Computed values

With r2SCAN+rVV10, we obtain for C14H16CoN6O4S2 (P-1) a magnetic moment per formula unit of 3.00 μB.
Calculations on Ge3CoAs3 (P21) with PBE yield a magnetic moment per formula unit of 0.00 μB.
Calculations on rhombohedral strontium osmium bismuth oxide (Sr2OsBiO6) (R-3, rhombohedral) with HSE12s (remark: another spin order may be lower) yield a magnetic moment per formula unit of 3.0 μB.
Calculations on rhombohedral strontium beryllium silicide (Sr2Be2Si15) (R3, rhombohedral) with r2SCAN yield a magnetic moment per formula unit of 0.00 μB.
With HSEsol, we obtain for cubic Ti8Ir5Ag3Sn6As2 (I-43m, cubic) a magnetic moment per formula unit of 0.00 μB.
With PBE+U, we obtain for tetragonal Sr2MnSi2O7 (P-421m, tetragonal) a magnetic moment per formula unit of 0.00 μB.
Calculations on tetragonal strontium copper silicide (SrCu9Si2) (I41/amd, tetragonal) with r2SCAN yield a magnetic moment per formula unit of 0.00 μB.
Calculations on monoclinic Pd-Ni compound Pd3Ni2 (C2/c, monoclinic) with HSE06 yield a magnetic moment per formula unit of 3.04 μB.
With r2SCAN+rVV10, we obtain for monoclinic bismuth mercury oxide (Bi2HgO4) (C2/m, monoclinic) a magnetic moment per formula unit of 0.00 μB.
Calculations on tetragonal Ru-Ni-Al compound RuNi6Al (P4/mmm, tetragonal) with PBE (remark: another spin order may be lower) yield a magnetic moment per formula unit of 3.64 μB.
Calculations on La5Au2Sn (I4/mcm) with r2SCAN yield a magnetic moment per formula unit of 1.16 μB.
With PBE, we obtain for monoclinic potassium lutetium chloride (K3LuCl6) (P21/c, monoclinic) a magnetic moment per formula unit of 0.00 μB.
Calculations on triclinic sodium lithium iron oxide (NaLi3Fe4O8) (P-1, triclinic) with PBE+U yield a magnetic moment per formula unit of 0.00 μB.
With r2SCAN, we obtain for MgPdHg2 (Fm-3m) a magnetic moment per formula unit of 0.00 μB.
Calculations on tetragonal Na6SbP (I41/amd, tetragonal) with r2SCAN+rVV10 yield a magnetic moment per formula unit of 0.00 μB.
Calculations on CsTi3Bi5 (P6/mmm) with PBE0 yield a magnetic moment per formula unit of 0.00 μB.